SCAN+rVV10 run on BaSr4O5 (C2/m) (remark: doubtful: it includes the strain energy of another functional's geometry) finished: heat of formation = -3.0 eV per atom